First-principles data

## InNbO4 (P2/c, No. 13), N substituting for O, site 4g at 0.29 0.4 0.06
r²SCAN with HSE06 band edges results
ZPL position for electron capture by a center of charge 0: 2.67 eV
lattice relaxation energy for electron capture by the 0 charge state: 1.05 eV
mean phonon energy ħω for electron capture at q = 0: 58 meV
lower bound to the Huang-Rhys S factor for electron capture at a centre in charge state 0: 17.9
emission peak energy for radiative electron capture in charge state 0: 1.63 eV

## Br6H3In (R-3, No. 148)
r²SCAN+rVV10 results
calculated minimum direct energy gap: 3.27 eV

## double perovskite Ca2CoO6Te, (001) face, outermost layer a half-occupied layer of Ca2O2, subsurface 2 O, from the bulk band edges
r²SCAN+U results
surface electron affinity: 1.53 eV

## Mn6SnZn (P-6m2, No. 187)
BEEF-vdW results
remark: not the ground state
magnetic moment per atom: 1.08 μB per atom

## As2CaO8Sn (C2/m, No. 12), neutral As-site vacancy, 48-atom cell
BLYP results
calculated gap between the highest occupied and lowest unoccupied levels: 0.456 eV

## AgF12Ta2 (P-1, No. 2)
r²SCAN+rVV10 and HSE06 results
total (electronic + ionic) dielectric constant: 5.9

## Ag2CdS2Se2Si (Fmm2, No. 42)
r²SCAN with spin–orbit coupling results
remark: The undoped crystal's own electrons and holes change the coefficient by 10 μV/K or more up to 10¹⁸ per cm³ at 900 K, and the second set's often at heavier doping and lower temperature too. Those values hang on the gap, and on giving electrons and holes the same relaxation time. r2SCAN usually makes a gap too narrow. HSE06 gives these bands a gap of 1.54 eV
intrinsic Seebeck coefficient along the a axis at 600 K: -261 uV/K
intrinsic Seebeck coefficient along the a axis at 900 K: -175 uV/K
intrinsic Sbb(600 K): -665 uV/K
intrinsic Sbb(900 K): -470 uV/K
intrinsic Seebeck coefficient along the c axis at 600 K: -826 uV/K
intrinsic Seebeck coefficient along the c axis at 900 K: -558 uV/K

## Pd4BiAs (P21/m)
DFT (r2SCAN) results
product of resistivity and electron mean free path along the least favourable axis: 18.9 ×10⁻¹⁶ Ω m²

## NbRbS3 (Cmc2_1, No. 36)
r²SCAN+rVV10 shifted to the HSE06 gap results
a-axis refractive index at 589 nm: 3.11
refractive index at 589 nm for light polarized along b: 2.86
n (E ∥ c, λ = 589 nm): 3.54

## AgIn3Y (I4mm, No. 107)
DFT (r2SCAN) results
11 component of the elastic stiffness tensor in Voigt notation: 97.4 GPa
12 component of the elastic stiffness tensor in Voigt notation: 58.3 GPa
13 component of the elastic stiffness tensor in Voigt notation: 45.7 GPa
33 component of the elastic stiffness tensor in Voigt notation: 131 GPa
44 component of the elastic stiffness tensor in Voigt notation: 26.9 GPa
66 component of the elastic stiffness tensor in Voigt notation: 32.4 GPa

## CaCuAu11 (C2/m)
DFT (r2SCAN) results
product of resistivity and electron mean free path along the least favourable axis: 19.5 ×10⁻¹⁶ Ω m²

## RbTbTe3Zn (Cmcm, No. 63), at 300 K
r²SCAN+rVV10 results
intragranular κ_lat along the a axis (grain size 100 nm): 1.5 W/(m·K)
b-axis κph within one 100 nm crystallite: 0.33 W/(m·K)
lattice contribution to the thermal conductivity along c within one grain of size 100 nm: 0.88 W/(m·K)

## CsSn3Br7 (C2/m)
r²SCAN+rVV10 results
E above hull: 58 meV/atom
cohesive energy Ec: 2.99 eV atom⁻¹
density ρ: 4.81 g cm⁻³
formation energy with SOC: -1.017 eV atom⁻¹

## Cd2MgSe5Zn2 (R3m, No. 160)
hybrid DFT (HSE06) results
enthalpy of formation: -0.92 eV atom⁻¹

## BrGaY (P-3m1, No. 164)
r²SCAN+rVV10 results
volume: 25.7 Å³ per atom

## Au2Nb (I4/mmm, No. 139), neutral Nb-on-Au antisite, 27-atom cell
OFR2 results
near-Fermi-level density of states (DOS, window half-width ≈ 0.4 eV): 0.681 states/eV per atom